Zr3PdZn8 in #160 by r²SCAN -> bulk modulus 121 GPa
Cs4K2BiAs in #187 by r2SCAN+rVV10 -> electron density of states mass 0.18 m_e, effective density of conduction states at 300 K 1.9e+18 per cm³, distance to the next conduction band 1.60 eV, hole mass 2.2 m_e, hole density of states mass 4.3 m_e, effective density of valence states at 300 K 2.3e+20 per cm³
PaHS2 in #160 by r2SCAN+rVV10 -> mean electron effective mass 5.10 m_e
Cs2Li3I5 in C2/m by r2SCAN+rVV10 -> rms displacement along one axis at 298 K (Cs) 0.184 Å, rms displacement along one axis at 298 K (Li) 0.225 Å, rms displacement along one axis at 298 K (I) 0.184 Å
Ta3SiC2 in #194, (10-11)-oriented surface, terminated by Si (out of SiC) over Ta (out of 3 Ta), Ta, C (out of SiC), Ta, C, SiC and 3 Ta by r²SCAN -> work function 3.88 eV
ordered Cs0.25Rb0.5K0.25Cl in #10 by r2SCAN+rVV10 -> electrons per atom (filled shells, Cs 5p) 6.0, band centre from the valence band top (filled shells, Cs 5p) -5.67 eV, electrons per atom (filled shells, Rb 4p) 6.0, band centre from the valence band top (filled shells, Rb 4p) -8.25 eV, electrons per atom (filled shells, K 3p) 6.0, band centre from the valence band top (filled shells, K 3p) -11.15 eV
SiGe channel with a Zr0.9Nb0.1O1.49N0.37 dielectric by r2SCAN with hybrid band edges (remark: a learned potential made the glass; this method failed its lab check) -> electron barrier 0.76 eV, hole barrier 2.308 eV
Ti4PN2S in #187 by r²SCAN -> shear modulus 135 GPa, Young's modulus 331 GPa, Poisson ratio 0.22, density 4.83 g/cm³, hydrostatic bulk modulus 200 GPa, universal anisotropy index 0.14
MgScTiCSn in #47 by SOGGA -> formation energy -0.50 eV/atom
Ba2RhIr3Sn4 in P-4m2 by r²SCAN -> field gradient Vzz (Ba) 2.75 ×10²¹ V/m², field gradient's asymmetry (Ba) 0.65, quadrupole coupling size (Ba) 15.7 MHz, highest NQR line (Ba) 8.38 MHz, field gradient's asymmetry (Rh) 0.00
YAu2Sb in I4/mmm by r²SCAN -> resistivity times mean free path along worst axis 15.2 ×10⁻¹⁶ Ω m²
Sc7Ru2Te2 in #44 by r²SCAN -> field gradient Vzz (Ru) -10.3 ×10²¹ V/m², field gradient's asymmetry (Ru) 0.89, quadrupole coupling size (Ru) 115 MHz, highest NQR line (Ru) 30.9 MHz
ZnSnGePBi in #1 by rSCAN (remark: doubtful: it includes the strain energy of another functional's geometry) -> formation energy 0.12 eV/atom
Ba3SrNiO5 in #129 by r2SCAN+U -> density 5.83 g/cm³, energy above competing phases 49 meV/atom
CsTaS3 in P63mc by r²SCAN -> net magnetic moment 0.00 μB/atom
B6O in R-3m, S on O's site, in the growth that favours it most by r2SCAN with HSE06 band edges -> formation energy with Fermi level in mid gap 1.27 eV